Computed values

Q: What does r²SCAN give for Nb5Mo3 (space group P4/mmm)?
A: The cell volume V (Z = 1) is 136.0 Å³.

Task: estimate the r²SCAN result for Co6Zn2CdSi3 (space group Cmmm, No. 65).
Answer: unit-cell volume 273.0 Å³ and number of atoms in the cell 24

Q: What does HSE06+D3 give for Pb2CdI6 (space group P-31m, No. 162)?
A: The cell volume V is 346.9 Å³, the number of atoms in the cell is 9 and the volume per atom is 38.54 Å³.

Task: estimate the PET-OMat-S (machine-learned potential) result for CuIrSnS4 (space group Imma).
Answer: unit-cell volume 539.8 Å³ and number of atoms in the cell 28